{"formula": "Ti₃CoZn₂", "sg": "No. 123", "xc": "r²SCAN", "L* (CIELAB colour)": 76, "redness (a*)": 0.00, "b*": -1, "C* (CIELAB color)": 1}
{"formula": "GaAlP2", "sg": "P-4m2", "xc": "r²SCAN", "stiffness matrix element C11 [GPa]": 172, "stiffness matrix element C12 [GPa]": 31.8, "stiffness matrix element C13 [GPa]": 63.9, "stiffness matrix element C33 [GPa]": 139, "stiffness matrix element C44 [GPa]": 69.3, "stiffness matrix element C66 [GPa]": 37.7}
{"formula": "Fe₄GaSb₁₂", "sg": "No. 204", "xc": "r²SCAN", "Fe 3d PDOS per atom integrated over occupied states": 7.0, "barycentre of the filled part of the Fe 3d band referenced to the Fermi energy [eV]": -1.95, "Ga 4s PDOS per atom integrated over occupied states": 1.8, "barycentre of the filled part of the Ga 4s band referenced to the Fermi energy [eV]": -4.98, "Ga 4p PDOS per atom integrated over occupied states": 1.3, "Sb 5s PDOS per atom integrated over occupied states": 1.7}
{"formula": "Al2WO6", "sg": "P-31m", "case": "electrons", "xc": "HSE06 with spin–orbit coupling", "thermopower at 900 K for a doping level of 1e+18 cm⁻³ [μV K⁻¹]": -841, "thermopower at 900 K for a doping level of 1e+19 cm⁻³ [μV K⁻¹]": -643, "thermopower at 900 K for a doping level of 1e+20 cm⁻³ [μV K⁻¹]": -444, "thermopower at 900 K for a doping level of 1e+21 cm⁻³ [μV K⁻¹]": -247}
{"formula": "BaSi₇N₁₀", "sg": "No. 7", "case": "Si-on-N antisite defect (Si_N), Wyckoff position 2a (0.22, 0.16, 0.34)", "xc": "r2SCAN with HSE06 band edges", "remark": "further charges may be stable", "E(3+/2+) - E_VBM [eV]": 0.61, "E_CBM - E(3+/2+) [eV]": 4.66, "E(2+/+) - E_VBM [eV]": 1.30, "E_CBM - E(2+/+) [eV]": 3.97, "E(+/0) - E_VBM [eV]": 1.96, "E_CBM - E(+/0) [eV]": 3.32}
{"formula": "Al₂Ge₃O₉", "sg": "No. 150", "xc": "HSE06", "calculated lowest direct bandgap [eV]": 5.73}
{"formula": "stannite-type Cu₂ZnSiTe₄", "case": "Te-site F (F_Te), at the defect's most favorable μ limit", "xc": "r2SCAN+rVV10 with HSE06 band edges", "E_f(q = +1, EF = E_VBM) [eV]": 1.70, "E_f(q = -1, EF = E_VBM) [eV]": 3.45}
{"formula": "GdYW₂Si₂C", "sg": "No. 8", "xc": "r²SCAN", "plasma energy ħω_p [eV]": 2.37, "r.m.s. Fermi speed [×10⁵ m/s]": 3.73, "ρλ [×10⁻¹⁶ Ω m²]": 37.3, "minimum plasma frequency [eV]": 2.26, "maximum plasma frequency [eV]": 2.49, "resistivity–mean free path product along the best axis [×10⁻¹⁶ Ω m²]": 32.7}
{"formula": "Ba₂GeTe₂S₂", "sg": "No. 11", "case": "evaluated at temperature T = 300 K", "xc": "r2SCAN+rVV10", "a-axis κph within one 100 nm crystallite [W m⁻¹ K⁻¹]": 0.76, "b-axis lattice thermal conductivity of a single 100 nm grain [W m⁻¹ K⁻¹]": 1.2, "lattice contribution to the thermal conductivity along c within one grain of size 100 nm [W m⁻¹ K⁻¹]": 0.84}
{"formula": "Sr₅Si₃F", "sg": "No. 140", "xc": "r²SCAN", "product of resistivity and electron mean free path along the least favourable axis [×10⁻¹⁶ Ω m²]": 103, "transport spin polarization [%]": -82}
{"formula": "ditellurium pentoxide", "sg": "No. 4", "xc": "r²SCAN", "remark": "signs depend on the cell's orientation", "r22 [pm/V]": 5.04, "r43 [pm/V]": 4.63, "r32 [pm/V]": 4.00, "r41 [pm/V]": -2.64, "r63 [pm/V]": -1.82, "r52 [pm/V]": -1.44}
{"formula": "BaV₂P₂", "sg": "No. 139", "xc": "PBEsol", "DOS within ~0.2 eV of EF [states/eV per atom]": 0.643, "Hill-averaged shear modulus GH [GPa]": 44.45, "E_Hill [GPa]": 114.3, "C11 [GPa]": 123.2, "C12 [GPa]": 91.74, "C13 [GPa]": 59.03}